DFT results

formula & symmetry & theory & result \\
\hline
LiAlO$_{2}$ & P4$_{1}$2$_{1}$2 & HSE06 & volume of the conventional unit cell (Z = 4) 166.6 Å³ \\
GaGe$_{2}$SbS$_{5}$ & P3m1 & rev-vdW-DF2 & volume of the conventional unit cell (Z = 1) 186.6 Å³; volume per atom 20.74 Å³ \\
CaAl2SiS6 & Cmce & PBEsol & volume of the conventional unit cell (80 atoms) 1753 Å³ \\
Zr$_{3}$As & I4/mmm & r²SCAN & volume of the conventional unit cell (Z = 2) 165.0 Å³; volume per atom 20.63 Å³ \\
ScTiTe$_{4}$ & P2/m & r2SCAN+rVV10 & volume of the conventional unit cell (6 atoms) 172.3 Å³ \\
Ba$_{3}$Y$_{4}$O$_{9}$ & R3 & r²SCAN & volume of the conventional unit cell (hexagonal axes, 48 atoms) 817.9 Å³; volume per atom 17.04 Å³ \\
YClBr$_{2}$ & C2/m & r2SCAN+D3(BJ) & volume of the conventional unit cell 540.7 Å³; number of atoms in the cell 16 \\
TiZr3N4 & P4/mmm & r²SCAN & volume of the conventional unit cell 92.13 Å³; number of formula units Z 1 \\